Sr3ZrHfTiO9 (Amm2) by MACE-MPA-0 (machine-learned potential) -> cell volume 413.6 Å³, number of formula units Z 2
WZrS2Se2 (Pm) by GFN1-xTB (tight binding) (remark: doubtful: it relaxed to a cell whose proportions differ from the given one's by over 8%) -> volume of the unit cell 240.3 Å³, number of atoms in the cell 12
rock-salt SnTe (Fm-3m) by WC -> volume of the unit cell (Z = 4) 254.1 Å³, volume per atom 31.76 Å³
A15 V3Pd by BEEF-vdW -> cell volume 112.0 Å³, number of atoms in the cell 8
Sn4Ge3Si3 (Imm2) by MS2 -> conventional cell volume 527.5 Å³, number of formula units Z 2
HfNi4Cu (F-43m) by DFT-r2SCAN -> unit cell volume 292.6 Å³, number of formula units Z 4
Ag2MnSnS4 (I-42m) by DFT-r2SCAN -> volume of the conventional unit cell 326.9 Å³, number of formula units Z 2, volume per atom 20.43 Å³
Ta3NbC4 (Pm-3m) by DFT-PBE -> unit cell volume 89.75 Å³, number of formula units Z 1, volume per atom 11.22 Å³
Mn4Fe3Al (Immm) by DFT-r2SCAN -> unit cell volume 203.8 Å³, number of formula units Z 2, volume per atom 12.74 Å³
RuB2-type OsB2 by DFT-PBEsol -> conventional cell volume 54.30 Å³, number of formula units Z 2, volume per atom 9.050 Å³
PtPd (Pmmn) by DFT-PBEsol -> unit cell volume (Z = 2) 58.94 Å³
TiHfNbC3 (Imm2) by vdW-DF-C09 -> unit cell volume (Z = 2) 134.1 Å³
YbGa2N2 (P6_3/mmc) by DFT-r2SCAN -> unit-cell volume 132.6 Å³, number of formula units Z 2
antifluorite Mg2Ge (Fm-3m) by DFT-r2SCAN -> unit cell volume (12 atoms) 256.6 Å³, volume per atom 21.38 Å³
Mg2GeSnO6 (Cc) by DFT-PBE -> cell volume (40 atoms) 529.1 Å³, volume per atom 13.23 Å³
MgCuAgI4 (I-4) by OFR2 -> unit cell volume 467.8 Å³, number of atoms in the cell 14, volume per atom 33.41 Å³
EuO (Fm-3m) by BLYP -> unit cell volume 136.1 Å³, number of formula units Z 4
NbW2S3Te2Se (Cm) by r2SCAN+D3(BJ) -> unit cell volume (Z = 2) 386.7 Å³
SrRh4Ga6 (P-6m2) by DFT-r2SCAN -> unit cell volume (11 atoms) 183.0 Å³
TiNbC (R3m) by DFT-PBEsol -> conventional cell volume (hexagonal axes) 120.0 Å³, number of formula units Z 3
Ta4Pt4Si3Ge (Pm) by DFT-PBEsol -> unit cell volume 181.5 Å³, number of atoms in the cell 12, volume per atom 15.13 Å³
Sc4AsSe3 (R-3m) by DFT-r2SCAN -> cell volume V (hexagonal axes, 24 atoms) 490.3 Å³
AsSeI (Pmn21) by DFT-r2SCAN -> unit cell volume (Z = 2) 195.0 Å³, volume per atom 32.50 Å³
GaAlP2 (P3m1) by PET-OMAD-S (machine-learned potential) -> conventional cell volume 81.21 Å³, number of formula units Z 1